Q: What does MACE-MPA-0 (machine-learned potential) give for W2Nb5 (space group R-3m) (cell parameters taken from Ta2Nb5) (remark: without LO-TO splitting)?
A: The top optical phonon is 229 cm-1.

Task: estimate the r2SCAN with HSE06 band edges result for the point defect F(Se) in BiCuOSe (bismuth copper oxyselenide) (space group P4/nmm) (in the growth regime where the defect forms most readily).
Answer: formation energy with Fermi level in mid gap 1.14 eV

Task: estimate the strained cells' stresses (r2SCAN+rVV10) result for 2H-tin disulfide (space group P-3m1).
Answer: longitudinal modulus, as AMSET was given it 66 GPa

Task: estimate the DFT (r2SCAN) result for CoIr3 (space group P4/mmm).
Answer: net moment 0.00 μB/atom

Q: What does r2SCAN+U give for MnVSbO6 (space group Pbcn) (T = 600 K)?
A: The median free path (heat carriers) is 16 nm, the median speed (heat carriers) is 3.2 km/s and the median lifetime (heat carriers) is 4.4 ps.

Q: What does DFT (r2SCAN) give for CaLaGe3 (space group Cmcm)?
A: The net moment is 0.00 μB/atom.

Q: What does r2SCAN+rVV10 with HSE06 band edges give for monoclinic Al2O3(100) on a B6O(10-11) substrate?
A: The valence offset (film less substrate) is -3.20 eV and the conduction offset (film less substrate) is 0.632 eV.

Task: estimate the hybrid DFT (HSE06) result for CoNi4Cu4In3 (space group P3m1) (at 3 GPa).
Answer: density of states within about 0.4 eV of the Fermi level 0.323 states/eV per atom, spin polarisation near the Fermi level -12.07 % and largest spin moment on one atom 2.139 μB

Task: estimate the r2SCAN+rVV10 result for TlIn2TaCl8 (space group P-1).
Answer: mean Bader basin volume (Tl) 33.1 Å³, mean Bader basin volume (In) 31.3 Å³, mean Bader basin volume (Ta) 10.9 Å³ and mean Bader basin volume (Cl) 30.6 Å³

Q: What does r2SCAN+rVV10 give for Na3CeBi3Se8 (space group R-3m)?
A: The computed least direct gap is 1.05 eV and the computed band gap with spin-orbit coupling is 0.96 eV.

Q: What does r2SCAN+rVV10 give for a LuPd(100)/TiO2(100) [P42/mnm] junction (remark: this method failed a lab check: work of separation)?
A: The work of separation is 2.75 J/m².

Task: estimate the DFT (r2SCAN) result for Sc2ZrRh (space group P4/mmm).
Answer: energy of formation -0.49 eV/atom

Q: What does r2SCAN+rVV10 with HSE06 band edges give for the point defect Vac(F) in C20H10BF2N3S4 (space group P-1) (2i site, fractional coordinates 0.4, 0.78, 0.13, in equilibrium with the competing phases the host would decompose into)?
A: The formation energy with Fermi level at valence band top (charge 0) is 1.37 eV.

Task: estimate the r2SCAN with HSE06 band edges result for largely disordered Pb3Pt on amorphous ZrO2 with 7 O/nm² between them (remark: a learned potential made the glass; doubtful).
Answer: hole barrier 3.081 eV

Q: What does r2SCAN+SOC give for InAl3Sb4 (space group P-43m) (remark: The undoped crystal's own electrons and holes change the coefficient by 10 μV/K or more up to 10¹⁸ per cm³ at 900 K, and the second set's often at heavier doping and lower temperature too. Those values hang on the gap, and on giving electrons and holes the same relaxation time. r2SCAN usually makes a gap too narrow. HSE06 gives these bands a gap of 1.27 eV)?
A: The undoped Seebeck coefficient (600 K) is -88 μV/K and the undoped Seebeck coefficient (900 K) is -58 μV/K.

Q: What does vdW-DF3-opt2 give for CaGeSe2 (space group Fd-3m)?
A: The energy of formation is -1.13 eV/atom.